BaSr₂Zn intermetallic (space group P4/mmm) | OFR2 | unit-cell volume 168.3 Å³ | number of formula units Z 1
platinum indium germanide Pt₅InGe (space group P4/mmm) | PET-MAD-S 1.6 (machine-learned potential) | unit-cell volume 114.6 Å³ | number of atoms in the cell 7 | volume per atom 16.37 Å³
barium niobium chromium oxide Ba₃Nb₂CrO₉ (space group P3̄m1) | SevenNet-0 (machine-learned potential) | unit-cell volume (Z = 1) 209.4 Å³
Hg6SSe5 (space group P3m1) | PET-OMat-S (machine-learned potential) | unit-cell volume 362.3 Å³ | number of atoms in the cell 12 | volume per atom 30.19 Å³
MgGa2SeSTe2 (space group P1) | MACE-MPA-0 (machine-learned potential) | unit-cell volume (7 atoms) 203.4 Å³
Ba₂STe (space group R3m) | PET-OMat-S+D3(BJ) (machine-learned potential) | unit-cell volume (hexagonal axes) 447.9 Å³ | number of formula units Z 3
rubidium manganese iron fluoride Rb₂MnFe₃F₁₀ (space group P1̄) | PBE+U | unit-cell volume 271.8 Å³ | number of atoms in the cell 16
CaLaIrZn intermetallic (space group Amm2) | GGA-PBEsol | unit-cell volume (Z = 2) 189.6 Å³
FrZnVP6O18 (space group P1) | r2SCAN+U | unit-cell volume 404.7 Å³ | number of atoms in the cell 27
thortveitite-type Lu₂O₇Si₂ | SevenNet-0 (machine-learned potential) | unit-cell volume (22 atoms) 279.7 Å³
hafnium zirconium arsenide HfZr₅As₈ (space group I4̄) | HSE06 hybrid DFT | unit-cell volume (28 atoms) 535.6 Å³
montroseite HO₂V | r2SCAN+rVV10 | unit-cell volume (Z = 4) 137.8 Å³
C₄H₆N₄O₃Se₂ (space group P1̄) | HSE06+D3(BJ) | unit-cell volume (Z = 2) 428.3 Å³
bcc Fe (space group Im3̄m) | GGA-PBEsol | unit-cell volume 21.59 Å³ | number of atoms in the cell 2
Al₃AsTe₂ (space group C2/m) | HSE06 hybrid DFT | unit-cell volume 266.8 Å³ | number of atoms in the cell 12
HfNb₅Pd₂ intermetallic (space group Immm) | OFR2 | unit-cell volume (Z = 2) 275.0 Å³
BeSnF4 (space group P21/m) | r2SCAN+rVV10 | unit-cell volume 166.1 Å³ | number of formula units Z 2
zirconium carbide Zr₂C (space group P3̄m1) | r2SCAN meta-GGA | unit-cell volume 52.39 Å³ | number of atoms in the cell 3
STe₄Zn₅ (space group R3m) | MACE-MPA-0 (machine-learned potential) | unit-cell volume (hexagonal axes) 839.0 Å³ | number of atoms in the cell 30
ZnBeS2 (space group I-42d) | r2SCAN meta-GGA | unit-cell volume (16 atoms) 268.8 Å³
C₃Ge₂Si₅ (space group Imm2) | GGA-PBE | unit-cell volume 273.0 Å³ | number of atoms in the cell 20
molybdenum cobalt nickel silicide Mo₂CoNi₂Si₄ (space group Imm2) | vdW-DF2 | unit-cell volume (18 atoms) 273.0 Å³ | volume per atom 15.17 Å³
LaNaSSrTe₂ (space group Cmcm) | r2SCAN meta-GGA | unit-cell volume 749.1 Å³ | number of formula units Z 4 | volume per atom 31.21 Å³
Fe₂Ge₃Si (space group Fmm2) | PET-OMat-S (machine-learned potential) | unit-cell volume 336.2 Å³ | number of formula units Z 4 | volume per atom 14.01 Å³
SbScSe₂Te (space group R3m) | PET-OMAD-S+D3(BJ) (machine-learned potential) | unit-cell volume (hexagonal axes, 15 atoms) 375.4 Å³
Mn₂FeGa₃ intermetallic (space group C2/m) | r2SCAN meta-GGA | unit-cell volume 164.4 Å³ | number of formula units Z 2 | volume per atom 13.70 Å³
magnesium manganese bromide Mg₃MnBr₈ (space group R3̄m) | r2SCAN+U+rVV10 | unit-cell volume (hexagonal axes, 36 atoms) 959.8 Å³
CuGa2Se4 (space group P-42m) | r2SCAN meta-GGA | unit-cell volume (Z = 1) 163.7 Å³
Mo₂WRu₃Ni₆ intermetallic (space group C2/m) | GGA-PBEsol | unit-cell volume 295.5 Å³ | number of formula units Z 2
Ga₄Ni₈Sc₂TaZr (space group Imm2) | GGA-PBEsol | unit-cell volume (32 atoms) 442.4 Å³
Mg₃Hg₂Ga intermetallic (space group Pmma) | r2SCAN meta-GGA | unit-cell volume 239.3 Å³ | number of atoms in the cell 12 | volume per atom 19.94 Å³
Y2O3 (space group R-3c) | r2SCAN+rVV10 | unit-cell volume (hexagonal axes) 433.1 Å³ | number of formula units Z 6